Formula; System; Functional; Electronic density of states near the Fermi level (within about 0.2 eV) [states/eV per atom]; Electron spin polarization in an energy window around EF [%]; Largest atomic spin magnetic moment [μB]
Rh2FeGe; (100)-oriented film, slab thickness of about 8 Å, indexed in the ordered cell, Fe atoms nearest the surface replaced with Co; GGA-PBEsol; 0.989; -32.97; 2.996